Simulation summary

formula & symmetry & theory & result \\
\hline
LaNiCuGa & R3m & r²SCAN+rVV10 & unit cell volume (hexagonal axes, 12 atoms) 223.7 Å³ \\
orthorhombic TaNi$_3$ & No. 59 & GGA-PBEsol & unit cell volume (Z = 2) 95.08 Å³ \\
K3FeS3 & C2/m & r²SCAN & unit cell volume 791.0 Å³; number of formula units Z 4 \\
orthorhombic CoAuO$_2$ & No. 33 & r²SCAN+U & unit cell volume (Z = 4) 247.5 Å³ \\